formula; space group; method; remark; result
orthorhombic TlInTi₂S₆; Pmm2; PET-OMat-S (machine-learned potential); doubtful: it relaxed to a cell whose proportions differ from the given one's by over 8%; "cell volume (Z = 1) 266.8 Å³; volume per atom 26.68 Å³"
tetragonal LiBaSn₃; I4̄m2; r2SCAN; -; "cell volume 301.1 Å³; number of atoms in the cell 10"
cubic NaAg; Fd3̄m; PBE; -; cell volume (16 atoms) 349.2 Å³
NaVW2O8; P2; PBEsol; -; "cell volume (12 atoms) 134.4 Å³; volume per atom 11.20 Å³"
hexagonal GaS; -; PBE+D3(BJ); -; cell volume (Z = 4) 174.3 Å³
Sr2Ag4Zn3Ga; P-4m2; r2SCAN; -; "cell volume (10 atoms) 217.6 Å³; volume per atom 21.76 Å³"
monoclinic Ti₈Ge₂Sb; C2/m; r2SCAN; -; "cell volume 371.1 Å³; number of atoms in the cell 22"
orthorhombic Sr₂SnTiO₆; Pmm2; PBE; -; "cell volume (Z = 1) 131.8 Å³; volume per atom 13.18 Å³"
rhombohedral LaZnPO; R3̄m; PBEsol; -; "cell volume (hexagonal axes) 430.3 Å³; number of formula units Z 6"
Mg2Zn2S3Se; P3m1; r2SCAN; -; "cell volume 175.7 Å³; number of formula units Z 1"
tetragonal Tl₂SbBi; I4̄2d; MACE-MPA-0 (machine-learned potential); -; "cell volume 638.8 Å³; number of atoms in the cell 16; volume per atom 39.92 Å³"
Li3Sb; Fm-3m; r2SCAN; -; "cell volume 279.3 Å³; number of formula units Z 4; volume per atom 17.46 Å³"
trigonal PbGe₂; P3̄m1; PBEsol; -; "cell volume 171.2 Å³; number of atoms in the cell 6"
monoclinic Cu₂Mg₇O₁₀; C2/m; r²SCAN+rVV10; -; cell volume (38 atoms) 360.6 Å³
orthorhombic Ta₂W₃CN₄; Amm2; PBEsol; -; "cell volume 206.7 Å³; number of formula units Z 2; volume per atom 10.33 Å³"
orthorhombic YMgZn₃; Cmcm; r2SCAN; -; "cell volume (Z = 4) 386.4 Å³; volume per atom 19.32 Å³"
orthorhombic Co₅Ni₃Pd₂; Amm2; SevenNet-0 (machine-learned potential); -; cell volume (20 atoms) 237.4 Å³
Mg4Sn2STe5; P3m1; HSE06; -; "cell volume (12 atoms) 321.9 Å³; volume per atom 26.82 Å³"
CuCoO2; P63/mmc; r²SCAN+U+rVV10; -; "cell volume 77.76 Å³; number of atoms in the cell 8; volume per atom 9.720 Å³"
ZrTiS3Se; P3m1; vdW-DF-C09; -; "cell volume 123.2 Å³; number of formula units Z 1"
hexagonal Ti₃Sn₃N₈; P6̄; PET-OMAD-S (machine-learned potential); -; "cell volume 211.2 Å³; number of formula units Z 1"
tetragonal Rh₃Ga₂Al; P4/mmm; HSE06; -; "cell volume (6 atoms) 80.05 Å³; volume per atom 13.34 Å³"
MgZn7S7Se; P3m1; r2SCAN; -; "cell volume 324.5 Å³; number of formula units Z 1"
orthorhombic Sr₂BeO₃; Cmce; r2SCAN; -; "cell volume 635.5 Å³; number of formula units Z 8; volume per atom 13.24 Å³"
trigonal CaZnOS; P3m1; LC-ωPBE; -; "cell volume (Z = 1) 68.38 Å³; volume per atom 17.10 Å³"
tetragonal ZrCuGa₅; P4/mmm; r2SCAN; -; "cell volume 117.2 Å³; number of atoms in the cell 7"
trigonal Cs₂Sn(NH₂)₆; P3̄; r²SCAN+rVV10; -; cell volume (Z = 1) 227.0 Å³
Sr2AuN; R-3m; LDA; -; "cell volume (hexagonal axes, Z = 3) 267.5 Å³; volume per atom 22.29 Å³"
MnP-type NiSi; -; PET-OMat-S (machine-learned potential); -; "cell volume 96.96 Å³; number of formula units Z 4; volume per atom 12.12 Å³"
orthorhombic Sc₂GaAlAs₄; Amm2; SevenNet-l3i5 (machine-learned potential); -; "cell volume 425.1 Å³; number of formula units Z 2"
rock-salt InP; Fm-3m; PBEsol; -; "cell volume 162.9 Å³; number of formula units Z 4"
tetragonal V₈Co; I4/mmm; PBEsol; -; cell volume (Z = 2) 225.1 Å³